Calculated properties

According to r2SCAN+rVV10, KC6HO4Cl2·2H2O [P21/c] has a shortest H–O bond length of 0.97 angstrom, a shortest C–O bond length of 1.23 angstrom, a closest C–C contact distance of 1.37 angstrom, a shortest C–Cl bond length of 1.72 angstrom and a shortest K–O bond length of 2.67 angstrom.
At the r²SCAN level, NiFe2B2 [P4/mbm] shows a closest B–B contact distance of 1.79 angstrom, a shortest Ni–B bond length of 2.15 angstrom and a shortest Fe–B bond length of 2.17 angstrom.
According to r2SCAN+rVV10, platinum diselenide [R-3m] has a shortest Pt–Se bond length of 2.51 angstrom.
At the r²SCAN level, PdAg4Zn15 [P4/mmm] shows a shortest Pd–Zn bond length of 2.68 angstrom, a closest Zn–Zn contact distance of 2.68 angstrom and a shortest Ag–Zn bond length of 2.74 angstrom.
At the r²SCAN level, filled skutterudite Fe4LaP12 shows a shortest Fe–P bond length of 2.25 angstrom and a shortest La–P bond length of 3.00 angstrom.
According to r2SCAN+rVV10, SrLiCsBr4 [P2_1/m] has a shortest Li–Br bond length of 2.44 angstrom, a shortest Sr–Br bond length of 3.03 angstrom and a shortest Cs–Br bond length of 3.46 angstrom.
According to r2SCAN+rVV10, MoO2Cl2·H2O [Pmn2_1] has a shortest O–H bond length of 0.97 angstrom, a shortest Mo–O bond length of 1.67 angstrom and a shortest Mo–Cl bond length of 2.33 angstrom.
At the r²SCAN level, PdLa3 [Cmcm] shows a shortest La–Pd bond length of 2.99 angstrom.
At the r²SCAN level, Pt2La3P4 [C2/m] shows a closest P–P contact distance of 2.32 angstrom, a shortest Pt–P bond length of 2.37 angstrom and a shortest La–P bond length of 3.09 angstrom.
According to r²SCAN, HfNiGa4 [Cmcm] has a shortest Ni–Ga bond length of 2.32 angstrom, a closest Ga–Ga contact distance of 2.63 angstrom and a shortest Hf–Ga bond length of 2.72 angstrom.
At the r²SCAN level, TbAl3(BO3)4 [R32] shows a shortest B–O bond length of 1.37 angstrom, a shortest Al–O bond length of 1.86 angstrom and a shortest Tb–O bond length of 2.33 angstrom.
According to r2SCAN+rVV10, NbInCsCl6 [C2/c] has a shortest Nb–Cl bond length of 2.39 angstrom, a shortest In–Cl bond length of 2.85 angstrom and a shortest Cs–Cl bond length of 3.35 angstrom.
According to r²SCAN, RhCoAs [Pnma] has a shortest Co–As bond length of 2.29 angstrom and a shortest Rh–As bond length of 2.45 angstrom.
At the r²SCAN level, Pt6RhCo5 [Immm] shows a shortest Co–Pt bond length of 2.63 angstrom and a shortest Co–Rh bond length of 2.67 angstrom.
At the r²SCAN level, V2Rh2Au [P4/mbm] shows a shortest V–Rh bond length of 2.52 angstrom and a closest Au–Au contact distance of 2.77 angstrom.
At the r²SCAN level, Zn3AgPt4Ba2 [P-4m2] shows a shortest Pt–Zn bond length of 2.54 angstrom, a shortest Pt–Ag bond length of 2.72 angstrom and a shortest Ba–Pt bond length of 3.30 angstrom.
At the r²SCAN level, TcTb6O12 [R-3] shows a shortest Tc–O bond length of 1.94 angstrom and a shortest Tb–O bond length of 2.20 angstrom.
According to r²SCAN, Ni6LaAs4 [P-6m2] has a shortest Ni–As bond length of 2.37 angstrom and a shortest La–As bond length of 2.98 angstrom.
According to r²SCAN, ordered Hf1.5Zr0.5Ru [P4/mmm] has a shortest Hf–Ru bond length of 2.80 angstrom and a shortest Hf–Zr bond length of 3.12 angstrom.
At the r2SCAN+U level, PtFeNa4O6 [C2] shows a shortest Pt–O bond length of 2.02 angstrom, a shortest Fe–O bond length of 2.04 angstrom and a shortest Na–O bond length of 2.25 angstrom.
According to r²SCAN, Sr2Rh5Zn12 [R-3m] has a closest Rh–Rh contact distance of 2.53 angstrom, a closest Zn–Zn contact distance of 2.56 angstrom, a shortest Rh–Zn bond length of 2.57 angstrom and a shortest Sr–Rh bond length of 3.17 angstrom.
At the r2SCAN+U level, Li2SrPuCl8 [P-1] shows a shortest Li–Cl bond length of 2.36 angstrom, a shortest Pu–Cl bond length of 2.57 angstrom and a shortest Sr–Cl bond length of 2.82 angstrom.
According to r²SCAN, AgYSi [Pnma] has a shortest Ag–Si bond length of 2.64 angstrom and a shortest Y–Si bond length of 2.95 angstrom.
According to r²SCAN, AgCuP2O6 [C2/c] has a shortest P–O bond length of 1.49 angstrom, a shortest Cu–O bond length of 1.88 angstrom and a shortest Ag–O bond length of 2.30 angstrom.
At the r²SCAN level, Sr2Mg3Au2 [C2/m] shows a shortest Mg–Au bond length of 2.81 angstrom and a shortest Sr–Au bond length of 3.27 angstrom.
According to r²SCAN, AlPt6Mg [P4/mmm] has a shortest Pt–Al bond length of 2.73 angstrom, a closest Pt–Pt contact distance of 2.73 angstrom and a shortest Mg–Pt bond length of 2.77 angstrom.
According to r²SCAN, Na2PH [Cmcm] has a shortest P–H bond length of 1.44 angstrom and a shortest Na–H bond length of 2.52 angstrom.
According to r²SCAN, ZnPb3Sr5O12 [P-62m] has a shortest Zn–O bond length of 1.85 angstrom, a shortest Pb–O bond length of 2.10 angstrom and a shortest Sr–O bond length of 2.39 angstrom.
According to r²SCAN, BaPa2O6 [P-3m1] has a shortest Pa–O bond length of 2.02 angstrom and a shortest Ba–O bond length of 2.65 angstrom.
According to r2SCAN+rVV10, La4SrSe5 [I4/mmm] has a shortest La–Se bond length of 3.02 angstrom and a shortest Sr–Se bond length of 3.05 angstrom.
According to r²SCAN, Cu3Ag5F12 [P-62m] has a shortest Cu–F bond length of 1.88 angstrom and a shortest Ag–F bond length of 2.47 angstrom.
At the r²SCAN level, Ir6NiV [Fmmm] shows a closest Ir–Ir contact distance of 2.62 angstrom, a shortest Ni–Ir bond length of 2.66 angstrom and a shortest V–Ir bond length of 2.66 angstrom.